Computed values

| Crystal | Symmetry | Theory | Result |
|---|---|---|---|
| In2SeS | P-6m2 | MACE-MPA-0+D3(BJ) (machine-learned potential) | unit-cell volume 229.4 Å³; number of formula units Z 2; volume per atom 28.68 Å³ |
| AlIrMnRu | F-43m | r2SCAN meta-GGA | volume of the unit cell (16 atoms) 214.7 Å³ |